| crystal | space group | system | method | remark | surface energy [J/m2] |
|---|---|---|---|---|---|
| chalcopyrite lithium indium telluride (110) surface | - | - | r²SCAN | - | 0.34 |
| metaboric acid (HBO2) | C2 | (20-1) face | r²SCAN | perhaps lowered by a distortion | 0.31 |
| NbRh (001) surface | P21/m | 9.7 Å thick film | GAM | doubtful: it includes the strain energy of another functional's geometry | 2.50 |
| TaWN | P4/nmm | (100) surface, 4.6 Å film | rev-vdW-DF2 | doubtful: it includes the strain energy of another functional's geometry | 3.67 |
| LuRu2Ga (331) surface | Fm-3m | - | r²SCAN | - | 1.61 |
| Mo3N2 | R-3m | (10-17) surface | r²SCAN+rVV10 | - | 3.08 |
| BaSr3Cu2 (110) surface | C2/m | 4.2 Å thick film | GGA-PBEsol | - | 0.53 |
| SrCaMgAs2 (001) surface | Cmc21 | - | r²SCAN+rVV10 | may be polar | 0.84 |
| Ce5Si3 (001) surface | I4/mcm | - | r²SCAN | - | 0.95 |
| MgAl2Te4 (110) surface | I-4 | - | r²SCAN | - | 0.46 |
| chalcopyrite copper indium sulfide (102) surface | - | - | r²SCAN+rVV10 | - | 0.71 |
| barium sulfate (BaSO4) | Pnma | (001) face, 3.6 Å thick film | OFR2 | doubtful: it includes the strain energy of another functional's geometry | 0.45 |
| VSe2I2 | C2/m | (001) surface | r²SCAN+rVV10 | - | 0.12 |
| Sr2Rh3Ir | R-3m | (0001) surface, ending in half a plane of Ir over Sr | r²SCAN | - | 1.31 |
| InGaSeS (10-17) surface | P63mc | - | r²SCAN+rVV10 | may be polar | 0.70 |
| Ta4TiC5 (010) surface | Immm | 4.4 Å thick film | MACE-MPA-0 (machine-learned potential) | - | 2.07 |